Calculated properties

Formula & Space group & Method & Result \\
\hline
PaZr$_{2}$ & Cmcm & r²SCAN+rVV10 & volume of the unit cell 280.4 Å³; number of formula units Z 4 \\
cubic Y2O3 & Ia-3 & r²SCANh & volume of the unit cell 1189 Å³; number of formula units Z 16 \\
Co$_{3}$Hf$_{2}$NiSi$_{4}$ & C222 & DFT (PBEsol) & volume of the unit cell (20 atoms) 260.8 Å³ \\
PbSeSnTe & P4/mmm & DFT (PBE) & volume of the unit cell 127.2 Å³; number of atoms in the cell 4 \\